Calculated properties

Formula, Space group, Theory, Result
Pd₃WTi₂Ge₃, No. 38, HSE06 hybrid DFT, unit cell volume (18 atoms) 274.8 Å³; volume per atom 15.26 Å³
Zn₃CdO₄, No. 115, GGA-PBE, unit cell volume 107.5 Å³; number of atoms in the cell 8
BaPd2Sn3, C2/m, r2SCAN meta-GGA, unit cell volume 882.7 Å³; number of formula units Z 6; volume per atom 24.52 Å³
Ca₆LiNa₂N₃S₃, No. 12, r2SCAN meta-GGA, unit cell volume 574.8 Å³; number of formula units Z 2
Ca₂Sr₂As₂O, No. 139, r2SCAN meta-GGA, unit cell volume (Z = 2) 343.8 Å³
PtV₂Nb₂, No. 10, GGA-PBEsol, unit cell volume 151.3 Å³; number of formula units Z 2; volume per atom 15.13 Å³
Ga₂CuPt₄La, No. 12, r2SCAN meta-GGA, unit cell volume (16 atoms) 279.2 Å³
InMg₂LiTe₄, No. 121, HSE06 hybrid DFT, unit cell volume (16 atoms) 538.9 Å³